Computed values

r²SCAN predicts that MgHfPdAu (F-43m) has a bare Drude plasma energy of 5.93 eV, a lowest plasmon excitation energy of 11.89 eV, a LSPR quality factor −ε′/ε″ (λ = 633 nm) of 0.74, a solar-weighted absorptance of an optically thick sample of 34 %, a T$_{vis}$ of a 10 nm film of 50 % and a ⟨ε$_2$^inter⟩ (800–2500 nm) of 30. r²SCAN gives Ba$_2$AgZn$_3$ (Fmmm) a bare Drude plasma energy of 3.94 eV, a smallest eigenvalue of the unscreened plasma frequency tensor of 3.62 eV, a lowest plasmon excitation energy of 8.51 eV, a LSPR quality factor −ε′/ε″ (λ = 633 nm) of 1.2, a solar-weighted absorptance of an optically thick sample of 31 % and a T$_{vis}$ of a 10 nm film of 46 %. r²SCAN predicts that La$_3$Ru$_4$P$_4$ (Immm) has a bare Drude plasma energy of 2.84 eV, a smallest eigenvalue of the unscreened plasma frequency tensor of 1.91 eV, a lowest plasmon excitation energy of 16.08 eV, a solar-weighted absorptance of an optically thick sample of 48 %, a T$_{vis}$ of a 10 nm film of 25 % and an energy width ΔE of the hyperbolic window of 0.00 eV. r²SCAN predicts that Mg4Ag (I4/m) has a bare Drude plasma energy of 6.66 eV, a smallest eigenvalue of the unscreened plasma frequency tensor of 6.22 eV, a lowest plasmon excitation energy of 10.61 eV, a LSPR quality factor −ε′/ε″ (λ = 633 nm) of 1.9, a solar-weighted absorptance of an optically thick sample of 16 % and a T$_{vis}$ of a 10 nm film of 19 %. r²SCAN gives Zr$_4$ZnC$_3$ (P6$_3$/mmc) a bare Drude plasma energy of 3.02 eV, a smallest eigenvalue of the unscreened plasma frequency tensor of 1.85 eV, a lowest plasmon excitation energy of 16.34 eV, a solar-weighted absorptance of an optically thick sample of 49 %, a T$_{vis}$ of a 10 nm film of 36 % and an energy width ΔE of the hyperbolic window of 0.00 eV. r²SCAN predicts that PrNi2 (Fd-3m) has a bare Drude plasma energy of 3.36 eV, a lowest plasmon excitation energy of 12.60 eV, a solar-weighted absorptance of an optically thick sample of 37 %, a T$_{vis}$ of a 10 nm film of 15 % and a ⟨ε$_2$^inter⟩ (800–2500 nm) of 54. r²SCAN predicts that CaGa$_6$Al$_2$ (Immm) has a bare Drude plasma energy of 5.53 eV, a smallest eigenvalue of the unscreened plasma frequency tensor of 4.70 eV, a lowest plasmon excitation energy of 13.64 eV, a LSPR quality factor −ε′/ε″ (λ = 633 nm) of 0.19, a solar-weighted absorptance of an optically thick sample of 30 % and a T$_{vis}$ of a 10 nm film of 10 %. r²SCAN predicts that CaY$_2$Se$_3$ (P$\bar{3}$m1) has a bare Drude plasma energy of 3.13 eV, a smallest eigenvalue of the unscreened plasma frequency tensor of 1.34 eV, a lowest plasmon excitation energy of 2.30 eV, an energy width of the transparent range above the plasmon of 0.00 eV, a LSPR quality factor −ε′/ε″ (λ = 633 nm) of 1.2 and a solar-weighted absorptance of an optically thick sample of 46 %. r²SCAN predicts that ScPd$_6$Au (P4/mmm) has a bare Drude plasma energy of 4.87 eV, a smallest eigenvalue of the unscreened plasma frequency tensor of 4.42 eV, a lowest plasmon excitation energy of 8.48 eV, a solar-weighted absorptance of an optically thick sample of 37 %, a T$_{vis}$ of a 10 nm film of 18 % and an energy width ΔE of the hyperbolic window of 0.00 eV. r²SCAN gives V$_3$Co$_5$ (Cmmm) a bare Drude plasma energy of 2.68 eV, a smallest eigenvalue of the unscreened plasma frequency tensor of 2.49 eV, a lowest plasmon excitation energy of 16.22 eV, a solar-weighted absorptance of an optically thick sample of 39 %, a T$_{vis}$ of a 10 nm film of 11 % and an energy width ΔE of the hyperbolic window of 0.00 eV. r²SCAN gives ordered LaIn$_{0.5}$Al$_{2.5}$ (Amm2) a bare Drude plasma energy of 3.45 eV, a smallest eigenvalue of the unscreened plasma frequency tensor of 2.62 eV, a lowest plasmon excitation energy of 12.95 eV, a LSPR quality factor −ε′/ε″ (λ = 633 nm) of 0.25, a solar-weighted absorptance of an optically thick sample of 38 % and a T$_{vis}$ of a 10 nm film of 17 %. r²SCAN predicts that YGaSn$_2$ (I4/mmm) has a bare Drude plasma energy of 5.52 eV, a smallest eigenvalue of the unscreened plasma frequency tensor of 4.69 eV, a lowest plasmon excitation energy of 13.88 eV, a LSPR quality factor −ε′/ε″ (λ = 633 nm) of 0.23, a solar-weighted absorptance of an optically thick sample of 29 % and a T$_{vis}$ of a 10 nm film of 10 %. r²SCAN gives Sc$_5$ZnGa$_4$ (P4/mmm) a bare Drude plasma energy of 3.28 eV, a smallest eigenvalue of the unscreened plasma frequency tensor of 2.42 eV, a lowest plasmon excitation energy of 14.17 eV, a LSPR quality factor −ε′/ε″ (λ = 633 nm) of 0.05, a solar-weighted absorptance of an optically thick sample of 43 % and a T$_{vis}$ of a 10 nm film of 19 %. r²SCAN+rVV10 predicts that Ba$_2$PdP (P2$_1$/m) has a bare Drude plasma energy of 2.08 eV, a smallest eigenvalue of the unscreened plasma frequency tensor of 1.15 eV, a lowest plasmon excitation energy of 9.45 eV, a solar-weighted absorptance of an optically thick sample of 63 %, a T$_{vis}$ of a 10 nm film of 41 % and an energy width ΔE of the hyperbolic window of 0.00 eV. r²SCAN gives Ba$_2$Cu$_3$InGe$_4$ (P$\bar{4}$m2) a bare Drude plasma energy of 4.01 eV, a smallest eigenvalue of the unscreened plasma frequency tensor of 2.38 eV, a lowest plasmon excitation energy of 12.28 eV, a solar-weighted absorptance of an optically thick sample of 46 %, a T$_{vis}$ of a 10 nm film of 31 % and an energy width ΔE of the hyperbolic window of 0.00 eV. r²SCAN predicts that NbVMn$_2$ (Pmma) has a bare Drude plasma energy of 5.13 eV, a smallest eigenvalue of the unscreened plasma frequency tensor of 4.45 eV, a lowest plasmon excitation energy of 11.25 eV, a solar-weighted absorptance of an optically thick sample of 42 %, a T$_{vis}$ of a 10 nm film of 23 % and an energy width ΔE of the hyperbolic window of 0.00 eV.